- GdRh3C (Pm-3m): DFT-r2SCAN vibrational entropy (50 K) 17.5 J/(mol K), vibrational entropy (100 K) 58.5 J/(mol K), vibrational entropy (200 K) 122.0 J/(mol K), vibrational entropy (298 K) 165.5 J/(mol K), vibrational entropy (600 K) 248.5 J/(mol K), vibrational entropy (1000 K) 311.0 J/(mol K)
- beta-GaS: r2SCAN+rVV10 vibrational entropy (50 K) 5.4 J/(mol K), vibrational entropy (100 K) 17.4 J/(mol K), vibrational entropy (200 K) 39.8 J/(mol K), vibrational entropy (298 K) 56.6 J/(mol K), vibrational entropy (600 K) 89.4 J/(mol K), vibrational entropy (1000 K) 114.4 J/(mol K); vs measured: standard entropy = 57.7 J/(mol K) (298.15 K)
- GaAl2Sb3 (Cc, No. 9): r2SCAN+rVV10 vibrational entropy (50 K) 29.4 J/(mol K), vibrational entropy (100 K) 76.2 J/(mol K), vibrational entropy (200 K) 151.8 J/(mol K), vibrational entropy (298 K) 204.6 J/(mol K), vibrational entropy (600 K) 304.8 J/(mol K), vibrational entropy (1000 K) 380.4 J/(mol K)
- NaBa2AgO4 (P4/mmm, No. 123): DFT-r2SCAN vibrational entropy (50 K) 20.8 J/(mol K), vibrational entropy (100 K) 68.8 J/(mol K), vibrational entropy (200 K) 155.2 J/(mol K), vibrational entropy (298 K) 220.8 J/(mol K), vibrational entropy (600 K) 349.6 J/(mol K), vibrational entropy (1000 K) 448.8 J/(mol K)
- MgHfO3 (R-3): DFT-r2SCAN vibrational entropy (50 K) 5.0 J/(mol K), vibrational entropy (100 K) 19.0 J/(mol K), vibrational entropy (200 K) 56.0 J/(mol K), vibrational entropy (298 K) 89.5 J/(mol K), vibrational entropy (600 K) 164.5 J/(mol K), vibrational entropy (1000 K) 225.0 J/(mol K)
- Sr3SbN (P63/mmc): r2SCAN+rVV10 vibrational entropy (50 K) 29.5 J/(mol K), vibrational entropy (100 K) 76.5 J/(mol K), vibrational entropy (200 K) 143.5 J/(mol K), vibrational entropy (298 K) 188.5 J/(mol K), vibrational entropy (600 K) 272.0 J/(mol K), vibrational entropy (1000 K) 335.0 J/(mol K)
- ikunolite (Bi4S3): r2SCAN+rVV10 vibrational entropy (50 K) 65.1 J/(mol K), vibrational entropy (100 K) 142.1 J/(mol K), vibrational entropy (200 K) 246.4 J/(mol K), vibrational entropy (298 K) 312.2 J/(mol K), vibrational entropy (600 K) 432.6 J/(mol K), vibrational entropy (1000 K) 520.8 J/(mol K)
- marcasite FeS2: DFT-r2SCAN vibrational entropy (50 K) 0.9 J/(mol K), vibrational entropy (100 K) 6.9 J/(mol K), vibrational entropy (200 K) 30.0 J/(mol K), vibrational entropy (298 K) 52.2 J/(mol K), vibrational entropy (600 K) 98.7 J/(mol K), vibrational entropy (1000 K) 135.9 J/(mol K); vs measured: standard entropy = 53.87 J/(mol K) (marcasite, 298 K)
- Li2SrTa2O7 (Cmcm): DFT-r2SCAN vibrational entropy (50 K) 14 J/(mol K), vibrational entropy (100 K) 59 J/(mol K), vibrational entropy (200 K) 158 J/(mol K), vibrational entropy (298 K) 242 J/(mol K), vibrational entropy (600 K) 424 J/(mol K), vibrational entropy (1000 K) 569 J/(mol K)
- Ho3Au3Sb4 (I-43d, No. 220): DFT-r2SCAN vibrational entropy (50 K) 80 J/(mol K), vibrational entropy (100 K) 199 J/(mol K), vibrational entropy (200 K) 355 J/(mol K), vibrational entropy (298 K) 451 J/(mol K), vibrational entropy (600 K) 623 J/(mol K), vibrational entropy (1000 K) 750 J/(mol K)
- Ti5Si3 (P63/mcm, No. 193): DFT-r2SCAN vibrational entropy (50 K) 4.8 J/(mol K), vibrational entropy (100 K) 34.4 J/(mol K), vibrational entropy (200 K) 112.0 J/(mol K), vibrational entropy (298 K) 176.0 J/(mol K), vibrational entropy (600 K) 304.0 J/(mol K), vibrational entropy (1000 K) 404.0 J/(mol K); vs measured: standard entropy = 217.99 J/(mol K) (298 K)
- Ag2HgSnSe4 (Pmn21): r2SCAN+rVV10 vibrational entropy (50 K) 96.0 J/(mol K), vibrational entropy (100 K) 184.0 J/(mol K), vibrational entropy (200 K) 303.2 J/(mol K), vibrational entropy (298 K) 378.4 J/(mol K), vibrational entropy (600 K) 516.0 J/(mol K), vibrational entropy (1000 K) 616.8 J/(mol K)
- Cu2O3 (Cmmm, No. 65): DFT-r2SCAN vibrational entropy (50 K) 5.0 J/(mol K), vibrational entropy (100 K) 20.5 J/(mol K), vibrational entropy (200 K) 58.0 J/(mol K), vibrational entropy (298 K) 92.0 J/(mol K), vibrational entropy (600 K) 167.0 J/(mol K), vibrational entropy (1000 K) 227.5 J/(mol K)
- BaMnPtO6 (P312, No. 149): DFT-r2SCAN vibrational entropy (50 K) 19.8 J/(mol K), vibrational entropy (100 K) 54.9 J/(mol K), vibrational entropy (200 K) 125.1 J/(mol K), vibrational entropy (298 K) 185.4 J/(mol K), vibrational entropy (600 K) 319.5 J/(mol K), vibrational entropy (1000 K) 429.3 J/(mol K)
- SrCuAs (P63/mmc, No. 194): DFT-r2SCAN vibrational entropy (50 K) 12.3 J/(mol K), vibrational entropy (100 K) 41.4 J/(mol K), vibrational entropy (200 K) 85.2 J/(mol K), vibrational entropy (298 K) 113.4 J/(mol K), vibrational entropy (600 K) 164.7 J/(mol K), vibrational entropy (1000 K) 202.8 J/(mol K)
- CaY4S7 (Cm, No. 8): DFT-r2SCAN vibrational entropy (50 K) 32 J/(mol K), vibrational entropy (100 K) 110 J/(mol K), vibrational entropy (200 K) 258 J/(mol K), vibrational entropy (298 K) 362 J/(mol K), vibrational entropy (600 K) 563 J/(mol K), vibrational entropy (1000 K) 714 J/(mol K)